Computed values

* Y2Co9Ni6Cu2 (R-3m), double counting: fixed, kelvin: 600: PBEsol+DMFT at 600 K with a fixed double counting, paramagnetic DMFT gap in the paramagnetic phase 0.0 eV, mass enhancement m*/m from DFT+DMFT 2.1, DMFT-calculated electronic heat capacity coefficient per f.u. 311.8 mJ/(mol K²), largest dynamically screened local magnetic moment along a single axis in the paramagnetic phase (DMFT) 0.8 μB, highest DMFT-calculated instantaneous local moment along the quantization axis 1.60 μB
* Zr4NiS8 (No. 156), u: 9.2, double counting: fixed, kelvin: 600: PBEsol+DMFT at 600 K with U = 9.2 eV and a fixed double counting, paramagnetic DMFT gap in the paramagnetic phase 0.0 eV, mass enhancement m*/m from DFT+DMFT 3.1, DMFT-calculated electronic heat capacity coefficient per f.u. 5.9 mJ/(mol K²), largest dynamically screened local magnetic moment along a single axis in the paramagnetic phase (DMFT) 0.7 μB, highest DMFT-calculated instantaneous local moment along the quantization axis 1.05 μB
* Ni2Pd4CuZn (P4/mmm), double counting: fixed, kelvin: 600: PBEsol+DMFT at 600 K with a fixed double counting, paramagnetic DMFT gap in the paramagnetic phase 0.0 eV, largest dynamically screened local magnetic moment along a single axis in the paramagnetic phase (DMFT) 0.8 μB, highest DMFT-calculated instantaneous local moment along the quantization axis 1.05 μB
* Rh3NiLi4O8 (No. 166), double counting: following, kelvin: 600: PBEsol+DMFT at 600 K, paramagnetic DMFT gap in the paramagnetic phase 0.0 eV, mass enhancement m*/m from DFT+DMFT 1.3, DMFT-calculated electronic heat capacity coefficient per f.u. 63.9 mJ/(mol K²), largest dynamically screened local magnetic moment along a single axis in the paramagnetic phase (DMFT) 1.8 μB, highest DMFT-calculated instantaneous local moment along the quantization axis 1.89 μB
* Co4NaS4 (No. 87), double counting: fixed, kelvin: 600: PBEsol+DMFT at 600 K with a fixed double counting, paramagnetic DMFT gap in the paramagnetic phase 0.0 eV, mass enhancement m*/m from DFT+DMFT 1.5, DMFT-calculated electronic heat capacity coefficient per f.u. 22.3 mJ/(mol K²), largest dynamically screened local magnetic moment along a single axis in the paramagnetic phase (DMFT) 0.3 μB, highest DMFT-calculated instantaneous local moment along the quantization axis 1.50 μB
* spinel Ni3O4, double counting: fixed, kelvin: 600: PBEsol+DMFT at 600 K with no U on the anions and a fixed double counting, paramagnetic DMFT gap in the paramagnetic phase 0.0 eV, mass enhancement m*/m from DFT+DMFT 1.7, DMFT-calculated electronic heat capacity coefficient per f.u. 11.8 mJ/(mol K²), largest dynamically screened local magnetic moment along a single axis in the paramagnetic phase (DMFT) 0.4 μB, highest DMFT-calculated instantaneous local moment along the quantization axis 1.35 μB
* Mn3Cu2O8 (No. 12), double counting: following, kelvin: 600: PBEsol+DMFT at 600 K, paramagnetic DMFT gap in the paramagnetic phase 1.9 eV, largest dynamically screened local magnetic moment along a single axis in the paramagnetic phase (DMFT) 2.9 μB, highest DMFT-calculated instantaneous local moment along the quantization axis 3.13 μB
* Ti3MnN3 (No. 123), double counting: following, kelvin: 600: PBEsol+DMFT at 600 K, paramagnetic DMFT gap in the paramagnetic phase 0.0 eV, mass enhancement m*/m from DFT+DMFT 2.1, DMFT-calculated electronic heat capacity coefficient per f.u. 17.9 mJ/(mol K²), DMFT local moment m_loc on long timescales 1.3 μB, instantaneous local moment (DFT+DMFT) 2.34 μB
* Li2NiMn3O8 (R-3m), double counting: following, kelvin: 600: PBEsol+DMFT at 600 K, paramagnetic DMFT gap in the paramagnetic phase 2.1 eV, largest dynamically screened local magnetic moment along a single axis in the paramagnetic phase (DMFT) 3.0 μB, highest DMFT-calculated instantaneous local moment along the quantization axis 3.14 μB
* TiNi2S4 (No. 12), double counting: fixed, kelvin: 600: PBEsol+DMFT at 600 K with a fixed double counting, paramagnetic DMFT gap in the paramagnetic phase 0.0 eV, mass enhancement m*/m from DFT+DMFT 1.7, DMFT-calculated electronic heat capacity coefficient per f.u. 20.8 mJ/(mol K²), largest dynamically screened local magnetic moment along a single axis in the paramagnetic phase (DMFT) 0.4 μB, highest DMFT-calculated instantaneous local moment along the quantization axis 1.51 μB
* RuMnBaP2 (No. 123), double counting: fixed, kelvin: 600: PBEsol+DMFT at 600 K with a fixed double counting, paramagnetic DMFT gap in the paramagnetic phase 0.0 eV, largest dynamically screened local magnetic moment along a single axis in the paramagnetic phase (DMFT) 3.4 μB, highest DMFT-calculated instantaneous local moment along the quantization axis 3.63 μB
* PdNiAs (No. 189): PBEsol+DMFT at 600 K with a fixed double counting, paramagnetic DMFT gap in the paramagnetic phase 0.0 eV, mass enhancement m*/m from DFT+DMFT 1.2, DMFT-calculated electronic heat capacity coefficient per f.u. 5.0 mJ/(mol K²), highest DMFT-calculated instantaneous local moment along the quantization axis 0.99 μB, largest dynamically screened local magnetic moment along a single axis in the paramagnetic phase (DMFT) 0.1 μB